Simulation summary

When BiMo2S2 in P2_1/m, No. 11 is calculated with r2SCAN, the absorption cross section per unit volume of a small sphere in water from 400 to 700 nm is 7.1 μm²/μm³ and the absorption cross section per unit volume of a small sphere in water from 700 to 1350 nm is 4.2 μm²/μm³.